DFT results

crystal, symmetry, method, result
Ca2ZnSnO5, Cmc21, r2SCAN, rms displacement along one axis at 298 K (Ca) 0.092 Å; rms displacement along one axis at 298 K (Zn) 0.081 Å; rms displacement along one axis at 298 K (Sn) 0.066 Å; rms displacement along one axis at 298 K (O) 0.085 Å
Cu3AsS4, I-42m, r2SCAN, rms displacement along one axis at 298 K (Cu) 0.119 Å; rms displacement along one axis at 298 K (As) 0.083 Å; rms displacement along one axis at 298 K (S) 0.094 Å
YAlO3, R-3c, r2SCAN, rms displacement along one axis at 298 K (Y) 0.076 Å; rms displacement along one axis at 298 K (Al) 0.055 Å; rms displacement along one axis at 298 K (O) 0.080 Å
K2LiInBi2, Ibam, r2SCAN+rVV10, rms displacement along one axis at 298 K (K) 0.161 Å; rms displacement along one axis at 298 K (Li) 0.167 Å; rms displacement along one axis at 298 K (In) 0.129 Å; rms displacement along one axis at 298 K (Bi) 0.131 Å